Simulation summary

Task: estimate the DFT-r2SCAN result for TiTaGe$_{2}$ (space group Pmmm).
Answer: unit cell volume 65.19 Å³ and number of atoms in the cell 4

Task: estimate the r2SCAN+U result for Sr$_{3}$La$_{2}$Mn$_{2}$O$_{9}$ (space group I4mm).
Answer: unit cell volume (Z = 2) 458.2 Å³

Q: What does DFT-r2SCAN give for Ra$_{8}$Ga$_{8}$O$_{19}$ (space group C2/m)?
A: The unit cell volume (70 atoms) is 1158 Å³ and the volume per atom is 16.55 Å³.

Task: estimate the DFT-r2SCAN result for Hf$_{3}$Zr$_{5}$Zn$_{2}$ (space group Amm2).
Answer: unit cell volume 422.5 Å³ and number of formula units Z 2

Q: What does DFT-r2SCAN give for Ca$_{2}$InGe (space group P2$_{1}$/m)?
A: The unit cell volume is 223.0 Å³ and the number of atoms in the cell is 8.

Task: estimate the DFT-r2SCAN result for Sr$_{2}$MgGa$_{2}$As$_{4}$ (space group C2/m).
Answer: unit cell volume (18 atoms) 433.2 Å³

Q: What does EAM (force field) give for CuAl$_{3}$ (space group I4/mmm)?
A: The unit cell volume is 124.7 Å³, the number of formula units Z is 2 and the volume per atom is 15.59 Å³.

Task: estimate the DFT-r2SCAN result for TaCoSi (space group Pnma).
Answer: unit cell volume 156.4 Å³, number of atoms in the cell 12 and volume per atom 13.03 Å³